{"formula": "Cr₇N", "sg": "P1̄, No. 2", "xc": "DFT-r2SCAN", "magnetic moment per atom [μB per atom]": 0.0}
{"formula": "La₄Ni₃O₁₀Pd", "sg": "P1̄, No. 2", "xc": "DFT-HSE06", "magnetic moment per atom [μB per atom]": 0.2}
{"formula": "stannite-type CoCu₂GeSe₄", "xc": "DFT-r2SCAN", "magnetic moment per atom [μB per atom]": 0.0}
{"formula": "Ba₇Ca₂", "sg": "P6̄2m, No. 189", "xc": "DFT-r2SCAN", "magnetic moment per atom [μB per atom]": 0.0}
{"formula": "O₅UV", "sg": "Pbcm, No. 57", "xc": "r2SCAN+U", "magnetic moment per atom [μB per atom]": 0.0}
{"formula": "Al₄B₁₆Mg₃Sc", "sg": "P6/mmm, No. 191", "xc": "DFT-r2SCAN", "magnetic moment per atom [μB per atom]": 0.0}
{"formula": "Ag₃Cl₁₂Li₄Rb", "sg": "Im3̄, No. 204", "xc": "DFT-r2SCAN", "magnetic moment per atom [μB per atom]": 0.1}
{"formula": "GeHf₂O₈Sn", "sg": "I4̄2m, No. 121", "xc": "DFT-r2SCAN", "magnetic moment per atom [μB per atom]": 0.0}
{"formula": "CdS", "sg": "P63/mmc", "xc": "r2SCAN+rVV10", "magnetic moment per atom [μB per atom]": 0.0}
{"formula": "N₄Pa₃Se", "sg": "P4/mmm, No. 123", "xc": "DFT-r2SCAN", "magnetic moment per atom [μB per atom]": 0.1}
{"formula": "MnVZr₂", "sg": "R3̄m, No. 166", "case": "using the Zr₂VW cell parameters", "xc": "DFT-HSE06", "magnetic moment per atom [μB per atom]": 0.9}
{"formula": "Ca₄FeO₂₄Si₈Zn₃", "sg": "P1, No. 1", "xc": "r2SCAN+U", "magnetic moment per atom [μB per atom]": 0.1}